Calculated properties

Cu2HgSnTeS3 in Cm, monoclinic, (20-1)-oriented surface, terminated by HgS2 over Sn and, on the other side, terminated by Cu2TeS over Sn by r²SCAN → mean surface energy γ 0.36 J m-2, mean surface stress (f_xx + f_yy)/2 (tension positive) 0.8 N/m
Sn(100) on CaF2(111) (fluorite structure) by r²SCAN+rVV10 (remark: this method failed a lab check: a work of adhesion's change between two substrates) → interface separation energy 0.280 J m-2, adhesion energy W_ad (capped at twice the metal's surface energy) 0.283 J m-2, angle of contact 122 deg
NaLi2Zr3Rh3Sn3 in Imm2, orthorhombic, at 9 GPa by HSE06 (remark: without LO-TO splitting) → maximum zone-center phonon frequency (no LO-TO splitting) 430 cm^-1
In2AsP in P-4m2, tetragonal, Cr dopant on an In site, in the growth that favours it most by r²SCAN+rVV10 with HSE06 band edges → formation energy for E_F in the middle of the band gap 1.54 eV
rubidium lithium technetium bromide RbLiTcBr6 in P-31c, trigonal by HSE06 → calculated E_gap 2.87 eV
amorphous B41Si32P27 oxide by r²SCAN+rVV10 (remark: a learned potential made the glass) → mass per unit volume 2.210 g cm⁻³, modulus of elasticity in tension 44.522 GPa, average cation coordination 3.665, average bond distance 1.512 Å, E_form -2.574 eV/atom
Ru-Ni-Sn compound Ru2NiSn in P4/mmm, tetragonal by PBEsol+SOC → density of states N(E) averaged over approximately E_F ± 0.2 eV 0.733 states/eV per atom
ScTi2Ga2 in P4/mbm by r²SCAN → V_zz(Sc) 1.15 ×10²¹ V/m², EFG asymmetry (Sc) 0.00, abs(C_Q) for Sc 6.11 MHz, position of the highest-frequency peak in the scandium NQR spectrum 1.31 MHz, V_zz(Ti) -2.75 ×10²¹ V/m², EFG asymmetry (Ti) 0.48
(SnO2)0.561(Ga2O3)0.266(In2O3)0.173 glass by r²SCAN+rVV10 (remark: a learned potential made the glass; this method failed its lab check; its conductivities tend to be low) → AF thermal conductivity at 300 K 0.844 W m-1 K-1, thermal diffusivity at 300 K 0.332 mm²/s
SiAs2Se5 in C2/m, monoclinic by r²SCAN+rVV10 → volume per atom 25.4 Å³ per atom
beryllium aluminum selenide BeAl2Se4 in I-4, tetragonal by r²SCAN+rVV10 → calculated E_gap 2.84 eV
wurtz-stannite AgCd2GaS4, Eu dopant on a Cd site, in the growth that favours it most by r²SCAN with HSE06 band edges → charge-state +1 formation energy (E_F at the VB maximum) 0.08 eV, charge-state 0 formation energy (E_F at the VB maximum) 0.94 eV
La2CoCrO6 in R-3 by r²SCAN+U → rms vibrational amplitude of lanthanum in the c direction at 298 K 0.069 Å, r.m.s. amplitude of thermal vibration of La transverse to the c-axis at T = 298 K 0.067 Å, rms vibrational amplitude of cobalt in the c direction at 298 K 0.050 Å, r.m.s. amplitude of thermal vibration of Co transverse to the c-axis at T = 298 K 0.051 Å, rms vibrational amplitude of chromium in the c direction at 298 K 0.053 Å, r.m.s. amplitude of thermal vibration of Cr transverse to the c-axis at T = 298 K 0.053 Å
Y2RuZnC in P4/mmm by r²SCAN → heat of formation -0.47 eV/atom
LaMg2SnGe in I4mm by r²SCAN → abs. cross section per particle volume (small sphere in water, 400–700 nm) 15 μm²/μm³, abs. cross section per particle volume (small sphere in water, 700–1350 nm) 5.3 μm²/μm³
Co-Ru compound Co3Ru4 in R-3m, rhombohedral, (10-14)-oriented surface by r²SCAN (remark: perhaps lowered by a distortion) → surface energy σ 2.57 J m-2